Calculated properties

* BaTiRhP2 (space group I-4m2, no. 119): DFT (r2SCAN) reflectance (450 nm) 38 %, reflectance (550 nm) 42 %, reflectance (633 nm) 32 %, reflectance (650 nm) 32 %
* Ca2SiO4 (dicalcium silicate) (space group P2_1/c, no. 14), at 300 K: DFT (r2SCAN) frequency below which heat is carried in 100 nm grains (50%) 84 cm-1, frequency below which heat is carried in 100 nm grains (90%) 239 cm-1
* CsHg2MnI8 (space group P-1, no. 2): r2SCAN+U+rVV10 formation energy -0.62 eV per atom
* SrCaZnAsP (space group Cmc2_1, no. 36), electrons in the conduction band: r2SCAN + SOC Seebeck coefficient at 300 K (doping 1e+18 per cm³) -402 μV/K, Seebeck coefficient at 300 K (doping 1e+19 per cm³) -212 μV/K, Seebeck coefficient at 300 K (doping 1e+20 per cm³) -72 μV/K, Seebeck coefficient at 300 K (doping 1e+21 per cm³) -32 μV/K